Simulation summary

According to r²SCAN, YTi4Co5 in P4/mmm has a N_4d(EF) of Y in states/(eV·Y atom) of 0.48, a N_3d(EF) of Ti in states/(eV·Ti atom) of 0.64 and a N_3d(EF) of Co in states/(eV·Co atom) of 0.19.

At the r²SCAN level, Ir2InB2 in I4/mmm shows a N_5d(EF) of Ir in states/(eV·Ir atom) of 0.57, a N_5s(EF) of In in states/(eV·In atom) of 0.016, a N_5p(EF) of In in states/(eV·In atom) of 0.16 and a N_2p(EF) of B in states/(eV·B atom) of 0.14.

According to r²SCAN, Tl2UTe3O12 in R-3m, rhombohedral has a N_2p(EF) of O in states/(eV·O atom) of 0.048.

According to r²SCAN, Rh2GeSi in Pmn2_1, orthorhombic has a N_4d(EF) of Rh in states/(eV·Rh atom) of 0.50, a N_4s(EF) of Ge in states/(eV·Ge atom) of 0.035, a N_4p(EF) of Ge in states/(eV·Ge atom) of 0.20 and a N_3p(EF) of Si in states/(eV·Si atom) of 0.18.

According to r²SCAN, SrInGa3 in Cmcm has a N_4d(EF) of Sr in states/(eV·Sr atom) of 0.40, a N_5s(EF) of In in states/(eV·In atom) of 0.067, a N_5p(EF) of In in states/(eV·In atom) of 0.20, a N_4s(EF) of Ga in states/(eV·Ga atom) of 0.021 and a N_4p(EF) of Ga in states/(eV·Ga atom) of 0.22.

At the r²SCAN level, SrCoN in Pnma, orthorhombic shows a N_4d(EF) of Sr in states/(eV·Sr atom) of 0.083, a N_3d(EF) of Co in states/(eV·Co atom) of 0.48 and a N_2p(EF) of N in states/(eV·N atom) of 0.082.

According to r²SCAN, LaPdGe2 in Cmcm, orthorhombic has a N_5d(EF) of La in states/(eV·La atom) of 0.39, a N_4f(EF) of La in states/(eV·La atom) of 0.076, a N_4d(EF) of Pd in states/(eV·Pd atom) of 0.21, a N_4s(EF) of Ge in states/(eV·Ge atom) of 0.041 and a N_4p(EF) of Ge in states/(eV·Ge atom) of 0.26.

At the r²SCAN level, Pd3PtIn2 in Cmmm shows a N_4d(EF) of Pd in states/(eV·Pd atom) of 0.22, a N_5d(EF) of Pt in states/(eV·Pt atom) of 0.40, a N_5s(EF) of In in states/(eV·In atom) of 0.096 and a N_5p(EF) of In in states/(eV·In atom) of 0.20.

According to r²SCAN, Rb2AgCl2F2 in I4/mmm, tetragonal has a N_4d(EF) of Ag in states/(eV·Ag atom) of 0.42, a N_3p(EF) of Cl in states/(eV·Cl atom) of 0.10 and a N_2p(EF) of F in states/(eV·F atom) of 0.11.

According to r²SCAN, La6Zn3Al in P2_1/m, monoclinic has a N_5d(EF) of La in states/(eV·La atom) of 0.98, a N_4f(EF) of La in states/(eV·La atom) of 0.12, a N_3d(EF) of Zn in states/(eV·Zn atom) of 0.013 and a N_3p(EF) of Al in states/(eV·Al atom) of 0.40.

According to r²SCAN, Ba3Ga2 in P6_3/m, hexagonal has a N_5d(EF) of Ba in states/(eV·Ba atom) of 0.48, a N_4s(EF) of Ga in states/(eV·Ga atom) of 0.034 and a N_4p(EF) of Ga in states/(eV·Ga atom) of 0.66.

According to r²SCAN, Ti3NiSi3 in C2/m, monoclinic has a N_3d(EF) of Ti in states/(eV·Ti atom) of 1.00, a N_3d(EF) of Ni in states/(eV·Ni atom) of 0.47 and a N_3p(EF) of Si in states/(eV·Si atom) of 0.10.

According to r²SCAN, Y2Co5Ga4 in Fmmm, orthorhombic has a N_4d(EF) of Y in states/(eV·Y atom) of 0.48, a N_3d(EF) of Co in states/(eV·Co atom) of 0.45, a N_4s(EF) of Ga in states/(eV·Ga atom) of 0.027 and a N_4p(EF) of Ga in states/(eV·Ga atom) of 0.25.

At the r²SCAN level, Ce2CoIn8 in P4/mmm, tetragonal shows a N_5d(EF) of Ce in states/(eV·Ce atom) of 0.43, a N_4f(EF) of Ce in states/(eV·Ce atom) of 0.76, a N_3d(EF) of Co in states/(eV·Co atom) of 0.89, a N_5s(EF) of In in states/(eV·In atom) of 0.056 and a N_5p(EF) of In in states/(eV·In atom) of 0.22.

According to r²SCAN, CaRh6Bi4 in P-6m2, hexagonal has a N_3d(EF) of Ca in states/(eV·Ca atom) of 0.20, a N_4d(EF) of Rh in states/(eV·Rh atom) of 0.63, a N_6s(EF) of Bi in states/(eV·Bi atom) of 0.023 and a N_6p(EF) of Bi in states/(eV·Bi atom) of 0.29.

According to r²SCAN, CoPd6Cu5 in Immm, orthorhombic has a N_3d(EF) of Co in states/(eV·Co atom) of 1.48, a N_4d(EF) of Pd in states/(eV·Pd atom) of 0.40 and a N_3d(EF) of Cu in states/(eV·Cu atom) of 0.26.

At the r²SCAN level, Ca2RuRhSi2 in P-4m2, tetragonal shows a N_3d(EF) of Ca in states/(eV·Ca atom) of 0.52, a N_4d(EF) of Ru in states/(eV·Ru atom) of 0.45, a N_4d(EF) of Rh in states/(eV·Rh atom) of 0.26 and a N_3p(EF) of Si in states/(eV·Si atom) of 0.30.

At the r2SCAN+rVV10 level, Cs3IBr in P21/m shows a N_5p(EF) of I in states/(eV·I atom) of 0.016 and a N_4p(EF) of Br in states/(eV·Br atom) of 0.016.

At the r²SCAN level, RuAl6 in Cmcm, orthorhombic shows a N_4d(EF) of Ru in states/(eV·Ru atom) of 0.35 and a N_3p(EF) of Al in states/(eV·Al atom) of 0.18.

At the r²SCAN level, Lu3Ru2Ge3 in Cmcm shows a N_5d(EF) of Lu in states/(eV·Lu atom) of 0.33, a N_4f(EF) of Lu in states/(eV·Lu atom) of 0.002, a N_4d(EF) of Ru in states/(eV·Ru atom) of 0.45, a N_4s(EF) of Ge in states/(eV·Ge atom) of 0.016 and a N_4p(EF) of Ge in states/(eV·Ge atom) of 0.16.

According to r2SCAN+rVV10, La4BiTe2S in P2/m, monoclinic has a N_5d(EF) of La in states/(eV·La atom) of 0.72, a N_4f(EF) of La in states/(eV·La atom) of 0.15, a N_6s(EF) of Bi in states/(eV·Bi atom) of 0.003, a N_6p(EF) of Bi in states/(eV·Bi atom) of 0.096, a N_5s(EF) of Te in states/(eV·Te atom) of 0.003 and a N_5p(EF) of Te in states/(eV·Te atom) of 0.074.

At the r²SCAN level, Sc2Cu3 in Fdd2 shows a N_3d(EF) of Sc in states/(eV·Sc atom) of 1.22 and a N_3d(EF) of Cu in states/(eV·Cu atom) of 0.11.

At the r2SCAN+rVV10 level, NbV2MoTe8 in Pmm2 shows a N_4d(EF) of Nb in states/(eV·Nb atom) of 0.88, a N_3d(EF) of V in states/(eV·V atom) of 0.27, a N_4d(EF) of Mo in states/(eV·Mo atom) of 0.72, a N_5s(EF) of Te in states/(eV·Te atom) of 0.006 and a N_5p(EF) of Te in states/(eV·Te atom) of 0.15.

According to r²SCAN, Ti4CoPd3 in P4/mmm, tetragonal has a N_3d(EF) of Ti in states/(eV·Ti atom) of 1.22, a N_3d(EF) of Co in states/(eV·Co atom) of 0.30 and a N_4d(EF) of Pd in states/(eV·Pd atom) of 0.28.

At the r²SCAN level, Ti3MoGa in Cmcm, orthorhombic shows a N_3d(EF) of Ti in states/(eV·Ti atom) of 1.05, a N_4d(EF) of Mo in states/(eV·Mo atom) of 0.50, a N_4s(EF) of Ga in states/(eV·Ga atom) of 0.048 and a N_4p(EF) of Ga in states/(eV·Ga atom) of 0.34.

At the r2SCAN+rVV10 level, AuIn6Bi2 in P2/m, monoclinic shows a N_5d(EF) of Au in states/(eV·Au atom) of 0.10, a N_5s(EF) of In in states/(eV·In atom) of 0.11, a N_5p(EF) of In in states/(eV·In atom) of 0.27, a N_6s(EF) of Bi in states/(eV·Bi atom) of 0.056 and a N_6p(EF) of Bi in states/(eV·Bi atom) of 0.33.

According to r²SCAN, ZrVGa in Pnma, orthorhombic has a N_4d(EF) of Zr in states/(eV·Zr atom) of 0.62, a N_3d(EF) of V in states/(eV·V atom) of 0.65, a N_4s(EF) of Ga in states/(eV·Ga atom) of 0.006 and a N_4p(EF) of Ga in states/(eV·Ga atom) of 0.14.

At the r²SCAN level, Sc8Ni2Ag in C2/m, monoclinic shows a N_3d(EF) of Sc in states/(eV·Sc atom) of 0.78, a N_3d(EF) of Ni in states/(eV·Ni atom) of 0.27 and a N_4d(EF) of Ag in states/(eV·Ag atom) of 0.041.

According to r²SCAN, LaNiCuSn2 in P4/nmm, tetragonal has a N_5d(EF) of La in states/(eV·La atom) of 0.65, a N_4f(EF) of La in states/(eV·La atom) of 0.084, a N_3d(EF) of Ni in states/(eV·Ni atom) of 0.69, a N_3d(EF) of Cu in states/(eV·Cu atom) of 0.090, a N_5s(EF) of Sn in states/(eV·Sn atom) of 0.047 and a N_5p(EF) of Sn in states/(eV·Sn atom) of 0.32.

According to r²SCAN, Ag2NiCr2Se6 in C2/m, monoclinic has a N_4d(EF) of Ag in states/(eV·Ag atom) of 0.025, a N_3d(EF) of Ni in states/(eV·Ni atom) of 0.34, a N_3d(EF) of Cr in states/(eV·Cr atom) of 0.065 and a N_4p(EF) of Se in states/(eV·Se atom) of 0.14.

According to r²SCAN, Sr2Pt3AuIn4 in P-4m2, tetragonal has a N_4d(EF) of Sr in states/(eV·Sr atom) of 0.39, a N_5d(EF) of Pt in states/(eV·Pt atom) of 0.24, a N_5d(EF) of Au in states/(eV·Au atom) of 0.081, a N_5s(EF) of In in states/(eV·In atom) of 0.083 and a N_5p(EF) of In in states/(eV·In atom) of 0.49.

At the r²SCAN level, NbPd2Cu2 in C2/m, monoclinic shows a N_4d(EF) of Nb in states/(eV·Nb atom) of 0.75, a N_4d(EF) of Pd in states/(eV·Pd atom) of 0.20 and a N_3d(EF) of Cu in states/(eV·Cu atom) of 0.059.